| formula | symmetry | case | method | remark | result |
|---|---|---|---|---|---|
| TiC(100)/CdO(100) stack | - | - | r2SCAN+rVV10 | - | minimum distance across the interface d_min 2.13 Å; interface dipole barrier 0.452 eV |
| CuZnGa2 | P21/m | - | r²SCAN | - | C46 3.8 GPa |
| Te3Se4 | C2/m | Br substituting for Se (4-fold site), 1 in 20 | rVV10 | - | electronic density of states near the Fermi level (within about 0.4 eV) 0.281 states/eV per atom |
| Mg2GeO4 (magnesium orthogermanate) | I-42d | - | GGA-PBEsol | doubtful | hole effective mass (harmonic mean over directions) 3.137 m_0; elastic stiffness constant C11 95.66 GPa; elastic stiffness constant C12 72.19 GPa; elastic stiffness constant C13 52.19 GPa; elastic stiffness constant C33 110.2 GPa; Poisson's ratio (Voigt–Reuss–Hill average) 0.293 |
| K2MgH2F2 | I4/mmm | - | r²SCAN | - | nearest-neighbour Mg–H distance 1.96 Å; nearest-neighbour Mg–F distance 2.02 Å; nearest-neighbour K–F distance 2.64 Å |
| TaFeRuGe | F-43m | - | r²SCAN | - | net magnetization 0.00 μ_B/atom |
| CoHf3Se6 | R-3 | - | r²SCAN | - | 3d-projected local density of states at the Fermi level per eV per cobalt atom 0.30; 5d-projected local density of states at the Fermi level per eV per hafnium atom 0.78; 4p-projected local density of states at the Fermi level per eV per selenium atom 0.094 |
| AgCaScF6 | P3 | - | PET-MAD-S 1.6 (machine-learned potential) | - | G_H 41.66 GPa; Young's modulus E in the Hill approximation 110.5 GPa; elastic stiffness constant C11 149.8 GPa; elastic stiffness constant C12 75.79 GPa; elastic stiffness constant C13 85.85 GPa; elastic stiffness constant C33 162.9 GPa |